First-principles data

Rh$_{6}$Sc$_{2}$B(111) surface in Fm$\bar{3}$m / r2SCAN / electron work function 4.6 eV
Au$_{2}$Mg in Cmcm / r2SCAN / cell volume per atom 17 Å^3/atom
Ga$_{4}$Mg in I4/m / r²SCAN+D4 / cell volume per atom 18 Å^3/atom
Sr$_{3}$Ba$_{2}$O$_{5}$ in Cmcm / r2SCAN / magnetization M 0.0 μ_B/atom
Be$_{2}$MgTe$_{3}$ in Cc / r²SCAN+rVV10 / energy separation ΔE to the next valence band 0.01 eV
PtCa$_{2}$Ge in P2$_{1}$/m / r2SCAN / cell volume per atom 25 Å^3/atom
AgCNS in C2/c / evGW0@r²SCAN / theoretical lowest direct band-gap energy E$_{dir}$ 4.218 eV
PdAg$_{2}$F$_{7}$ in C2/c / r2SCAN / n-type DOS effective mass 7.3 m_e / CB effective density of states at 300 K 5e+20 per cm³ / energy difference from the first conduction band to the next with the same spin 0.00 eV / energy distance to the bottom of the conduction band of opposite spin 0.85 eV / hole effective mass 7.7 m_e / density of states effective mass of holes 5.9 m_e